First-principles data

crystal & space group & functional & unit cell volume (Z = 8) [Å³] \\
\hline
Ag$_2$CaS$_4$W & P-1, No. 2 & r2SCAN & 1338 \\